r2SCAN gives PdAgZn in I4mm a unit cell volume of 90.93 Å³ and a number of formula units Z of 2.
r²SCAN+U gives Ni₂MoO₆ in P6₃22 a unit cell volume of 228.4 Å³, a number of atoms in the cell of 18 and a volume per atom of 12.69 Å³.